crystal, space group, method, result
P41212 SiO2(100) on Amm2 BaTiO3(010), -, r2SCAN+rVV10, closest atomic contact across the interface 1.60 Å
Nb2TeS3, Pm, r2SCAN+rVV10, distance to the convex hull 90 meV/atom; E_coh 5.26 eV/atom; theoretical density 5.19 g/cm^3; SOC-corrected formation energy -1.043 eV/atom